DFT-PBEsol gives WTi2Hf3 (#65) a mean atomic volume of 18.8 Å3/atom.
DFT-r2SCAN predicts that In8Bi4Se3S (C222) has a mean atomic volume of 27.6 Å3/atom.